DFT results

Formula, Symmetry, Case, Functional, Remark, Result
Pb5Ti5O14, "P1, #1", "F(O), at (0.42, 0.78, 0.89) on Wyckoff site 1a, growth optimized to form this defect", r2SCAN with HSE06 band edges, further charges may be stable, formation energy with Fermi level at valence band top (charge +1) 0.36 eV
BaPbF6, R-3, "Al on Pb's site, in the growth that favours it most", r2SCAN with HSE06 band edges, further charges may be stable, formation energy with Fermi level at valence band top (charge -1) 3.88 eV
Hf2ON2, "I4/mmm, #139", "Vac(O), in the growth limit that most favours this defect", r2SCAN with HSE06 band edges, further charges may be stable, formation energy with Fermi level at valence band top (charge +2) 1.24 eV; formation energy with Fermi level at valence band top (charge +1) 0.76 eV; formation energy with Fermi level at valence band top (charge 0) 2.36 eV
Ga5P3Se3, "Pmm2, #25", "Se(P), 2g site at (0, 0.17, 0.25), under growth conditions most favorable to the defect", r2SCAN with HSE06 band edges, further charges may be stable, formation energy with Fermi level at valence band top (charge +1) -0.01 eV
ErMoO4Cl, "C2/m, #12", "Cl(O), Wyckoff site 8j, x = 0.2, y = 0.31, z = 0.15, optimal growth conditions for forming the defect", r2SCAN with HSE06 band edges, further charges may be stable, formation energy with Fermi level at valence band top (charge +1) -0.79 eV; formation energy with Fermi level at valence band top (charge 0) 1.57 eV
IrV3O9, C2/c, "Co on Ir's site, in the growth that favours it most", r2SCAN with HSE06 band edges, -, formation energy with Fermi level at valence band top (charge -1) 1.04 eV
La3Cu3Sb4, "I-43d, #220", "Sb(i), in the growth limit that most favours this defect", r2SCAN with HSE06 band edges, -, formation energy with Fermi level at valence band top (charge +3) 3.70 eV; formation energy with Fermi level at valence band top (charge +1) 3.66 eV; formation energy with Fermi level at valence band top (charge 0) 4.18 eV
MoS2, "P6_3/mmc, #194", "Nb(Mo), in the growth limit that most favours this defect", r2SCAN+rVV10 with HSE06 band edges, "further charges may be stable; The perfect crystal gains by a distortion that a defect or a carrier set off in another calculation, so it is probably unstable at 0 K, and these numbers are for the undistorted form", formation energy with Fermi level at valence band top (charge +1) 0.78 eV; formation energy with Fermi level at valence band top (charge 0) 0.42 eV; formation energy with Fermi level at valence band top (charge -1) 0.86 eV
BaSb2O6, P-31m, "K on Ba's site, in the growth that favours it most", r2SCAN with HSE06 band edges, further charges may be stable, formation energy with Fermi level at valence band top (charge 0) 1.76 eV; formation energy with Fermi level at valence band top (charge -1) 3.03 eV
Ge4Se3S, "Pmn2_1, #31", "Vac(Se), 4b (0.25 0.27 0.95), allowed μi giving the lowest defect E_form", r2SCAN with HSE06 band edges, "further charges may be stable; By its imaginary polar vibration the perfect crystal would distort at 0 K, and these numbers are for the undistorted form", formation energy with Fermi level at valence band top (charge +2) 0.51 eV; formation energy with Fermi level at valence band top (charge +1) 0.87 eV; formation energy with Fermi level at valence band top (charge 0) 1.18 eV
RbNa2TmF6, "R3, #146", "F(i), in the growth limit that most favours this defect", r2SCAN with HSE06 band edges, -, formation energy with Fermi level at valence band top (charge +1) 0.64 eV; formation energy with Fermi level at valence band top (charge 0) 1.12 eV; formation energy with Fermi level at valence band top (charge -1) 3.43 eV
CuMg2GaS4, I-42m, "F on S's site, in the growth that favours it most", r2SCAN with HSE06 band edges, -, formation energy with Fermi level at valence band top (charge +1) 0.11 eV; formation energy with Fermi level at valence band top (charge 0) 1.94 eV; formation energy with Fermi level at valence band top (charge -1) 3.95 eV; formation energy with Fermi level at valence band top (charge -2) 7.48 eV; formation energy with Fermi level at valence band top (charge -3) 10.08 eV
BaSi6ON8, Imm2, "Mn on Si's site, site 8e at 0.2 0.34 0.97, in the growth that favours it most", r2SCAN with HSE06 band edges, -, formation energy with Fermi level at valence band top (charge -1) 4.73 eV; formation energy with Fermi level at valence band top (charge -2) 7.85 eV; formation energy with Fermi level at valence band top (charge -3) 13.28 eV
Ba6SrZr(BO3)6, "R-3, #148", "F(O), Wyckoff position 18f (0.04, 0.87, 0.16), at the chemical potential limit most favorable to the defect", r2SCAN with HSE06 band edges, further charges may be stable, formation energy with Fermi level at valence band top (charge +1) -2.44 eV
beta-Ga2O3, C2/m, "interstitial Ar, in the growth that favours it most", r2SCAN with HSE06 band edges, further charges may be stable, formation energy with Fermi level at valence band top (charge 0) 6.74 eV
pyrite-type GeN2, "Pa-3, #205", "H(i), in the growth limit that most favours this defect", r2SCAN with HSE06 band edges, -, formation energy with Fermi level at valence band top (charge +1) 2.01 eV; formation energy with Fermi level at valence band top (charge 0) 3.84 eV; formation energy with Fermi level at valence band top (charge -1) 4.89 eV
PdB2O4, "I-42d, #122", "H(i), in the growth limit that most favours this defect", r2SCAN with HSE06 band edges, -, formation energy with Fermi level at valence band top (charge +1) -0.06 eV; formation energy with Fermi level at valence band top (charge 0) 1.94 eV
Pb4ZrTi3O12, "I4mm, #107", "Al(Ti), 4b (0 0.5 0.27), allowed μi giving the lowest defect E_form", r2SCAN with HSE06 band edges, further charges may be stable, formation energy with Fermi level at valence band top (charge +1) 1.57 eV; formation energy with Fermi level at valence band top (charge -1) 1.70 eV
NaBr·2H2O, P21/c, "F on O's site, site 4e at 0.22 0.01 0.72, in the growth that favours it most", r2SCAN+rVV10 with HSE06 band edges, -, formation energy with Fermi level at valence band top (charge +1) 0.24 eV; formation energy with Fermi level at valence band top (charge 0) 3.88 eV; formation energy with Fermi level at valence band top (charge -1) 5.57 eV
BaGa(BO3)F2, P63/m, "K on Ba's site, in the growth that favours it most", r2SCAN with HSE06 band edges, further charges may be stable, formation energy with Fermi level at valence band top (charge 0) 1.93 eV; formation energy with Fermi level at valence band top (charge -1) 3.47 eV
SrAl4O7, C2/c, "N on O's site, site 8f at 0.19 0.45 0.1, in the growth that favours it most", r2SCAN with HSE06 band edges, -, formation energy with Fermi level at valence band top (charge +1) 2.44 eV; formation energy with Fermi level at valence band top (charge 0) 2.21 eV; formation energy with Fermi level at valence band top (charge -1) 4.42 eV
CdZnTe2, P3m1, "In on Cd's site, in the growth that favours it most", r2SCAN+rVV10 with HSE06 band edges, -, formation energy with Fermi level at valence band top (charge +1) -0.69 eV; formation energy with Fermi level at valence band top (charge -1) 2.40 eV
Cd7ZnTe8, "F-43m, #216", "Cd(Zn), in the growth limit that most favours this defect", r2SCAN+rVV10 with HSE06 band edges, "Its formation energy is below zero at every Fermi level, so either the crystal takes up this defect in bulk, or a competing phase that would limit it isn't listed", formation energy with Fermi level at valence band top (charge 0) -0.13 eV
rhombohedral Sb2Te3, -, "O(Te), at (0, 0, 0) on Wyckoff site 3a, growth optimized to form this defect", r2SCAN+rVV10 with HSE06 band edges, further charges may be stable, formation energy with Fermi level at valence band top (charge -2) 1.57 eV
AgCu2PSe4, "I-42m, tetragonal", "Tb substituting for Ag, at the allowed chemical potentials that minimize its formation energy", r2SCAN with HSE06 band edges, further charges may be stable, formation energy with Fermi level at valence band top (charge +2) 1.20 eV; formation energy with Fermi level at valence band top (charge +1) 1.82 eV; formation energy with Fermi level at valence band top (charge 0) 2.49 eV
beta-GaSe, "P6_3/mmc, #194", "P(Se), in the growth limit that most favours this defect", r2SCAN+rVV10 with HSE06 band edges, -, formation energy with Fermi level at valence band top (charge 0) 1.49 eV; formation energy with Fermi level at valence band top (charge -1) 1.55 eV
BiGaIr2S6, "P2_1/m, #11", "S(i), in the growth limit that most favours this defect", r2SCAN with HSE06 band edges, further charges may be stable, formation energy with Fermi level at valence band top (charge 0) 1.38 eV; formation energy with Fermi level at valence band top (charge -2) 4.21 eV
4H-AlN, -, "C(N), at (0, 0, 0.31) on Wyckoff site 2a, growth optimized to form this defect", r2SCAN with HSE06 band edges, -, formation energy with Fermi level at valence band top (charge 0) 2.21 eV; formation energy with Fermi level at valence band top (charge -1) 4.17 eV
monazite-type BiPO4, -, "S(O), Wyck. 4e, frac. coords 0.18 0.51 0.24, defect's lowest-energy growth limit", r2SCAN with HSE06 band edges, further charges may be stable, formation energy with Fermi level at valence band top (charge -2) 11.45 eV; formation energy with Fermi level at valence band top (charge -3) 16.63 eV; formation energy with Fermi level at valence band top (charge -4) 21.32 eV
Mo2Se3S, "P3m1, #156", "H(i), in the growth limit that most favours this defect", r2SCAN+rVV10 with HSE06 band edges, further charges may be stable, formation energy with Fermi level at valence band top (charge +1) 1.20 eV; formation energy with Fermi level at valence band top (charge -1) 3.31 eV
Cu2ZnSnSe4, "I-42m, #121", "Li(Zn), in the growth limit that most favours this defect", r2SCAN with HSE06 band edges, -, formation energy with Fermi level at valence band top (charge 0) 0.58 eV; formation energy with Fermi level at valence band top (charge -1) 0.63 eV
YSc2N3, "P-3m1, #164", "Zr(Sc), in the growth limit that most favours this defect", r2SCAN with HSE06 band edges, "further charges may be stable; Its formation energy is below zero at every Fermi level, so either the crystal takes up this defect in bulk, or a competing phase that would limit it isn't listed", formation energy with Fermi level at valence band top (charge +1) -1.46 eV; formation energy with Fermi level at valence band top (charge 0) -0.54 eV